Computed values

Task: estimate the SevenNet-l3i5 (machine-learned potential) result for SrSbAsO6 (space group No. 149).
Answer: cell volume 126.3 Å³ and number of formula units Z 1

Task: estimate the rev-vdW-DF2 result for Si3GeS4 (space group C2).
Answer: volume of the unit cell 391.1 Å³ and number of atoms in the cell 16

Q: What does r2SCAN give for ZnAl2PbO6 (space group No. 187)?
A: The volume of the unit cell is 115.1 Å³ and the number of atoms in the cell is 10.

Q: What does r2SCAN give for La2Pd5Ge2 (space group R-3m)?
A: The unit cell volume (hexagonal axes) is 1032 Å³ and the number of formula units Z is 6.

Task: estimate the MS-PBEl result for SrAu3Al2 (space group No. 191).
Answer: unit-cell volume 121.8 Å³ and number of formula units Z 1

Task: estimate the PBEsol result for FeCo3 (space group No. 47).
Answer: cell volume V (4 atoms) 42.34 Å³

Q: What does PET-MAD-S 1.6 (machine-learned potential) give for HgSnBi2 (space group No. 160)?
A: The unit cell volume (hexagonal axes, 12 atoms) is 462.5 Å³.

Task: estimate the r2SCAN result for In3PSb2 (space group I4/mmm).
Answer: cell volume V (12 atoms) 311.0 Å³

Q: What does LDA give for PdPtTe2Se2 (space group No. 10)?
A: The cell volume is 129.0 Å³ and the number of atoms in the cell is 6.

Task: estimate the r2SCAN+rVV10 result for Ti3Ir2NiGa2Si (space group Amm2).
Answer: cell volume 255.0 Å³, number of formula units Z 2 and volume per atom 14.16 Å³

Task: estimate the r2SCAN result for magnesium sesquicarbide (Mg2C3) (space group No. 58).
Answer: cell volume V (Z = 2) 125.3 Å³

Task: estimate the r2SCAN+rVV10 result for Cu4MoO5 (space group No. 82).
Answer: volume of the unit cell (Z = 2) 259.8 Å³